Bi2Ge3S6 (space group C2/m), holes / r2SCAN+SOC (remark: The undoped crystal's own electrons and holes change the coefficient by 10 μV/K or more up to 10¹⁸ per cm³ at 300 K, up to 10¹⁹ at 600 K and up to 10²⁰ at 900 K, and the second set's often at heavier doping and lower temperature too. Those values, of which some even have their sign reversed, hang on the gap, and on giving electrons and holes the same relaxation time. r2SCAN usually makes a gap too narrow. HSE06 gives these bands a gap of 0.38 eV) / Seebeck coefficient at room temperature and a carrier concentration of 1e+18 cm⁻³: 275 μV K⁻¹ / Seebeck coefficient at room temperature and a carrier concentration of 1e+19 cm⁻³: 204 μV K⁻¹ / Seebeck coefficient at room temperature and a carrier concentration of 1e+20 cm⁻³: 126 μV K⁻¹